Computed values

r²SCAN+rVV10 with HSE06 band edges run on monoclinic SrSiO3(11-1) contacted by trigonal TiSe2(0001) (remark: this method failed a lab check: a barrier's change between two metals on one substrate) finished: Φ_Bn = 3.24 eV, Φ_Bp = 3.22 eV
v2-sregTM run on TaCo3 (R-3m) finished: calculated bandgap = 0.00 eV
r²SCAN+U run on SrLaMnRuO6 (Pc) finished: total magnetic moment per atom = 0.20 μB per atom
r²SCAN+rVV10 run on Ba(O2)2 (P63/mmc) finished: crystallographic density D_x = 4.68 g/cm³, decomposition energy (negative if stable) = 32 meV atom⁻¹, cohesive energy per atom = 4.02 eV atom⁻¹, electronic DOS g(E_F) = 0.08 per eV per atom